Simulation summary

La3Ir7Rh2 (R-3m) | r²SCAN+rVV10 | volume: 18.2 Å^3/atom
Ag3TeS3 (P21/m) | DFT-r2SCAN | volume: 23.3 Å^3/atom
Na2PuSe2S (C2/m) | DFT-r2SCAN | volume: 25.0 Å^3/atom
La3AgO6 (P2/m) | DFT-PBEsol | volume: 15.1 Å^3/atom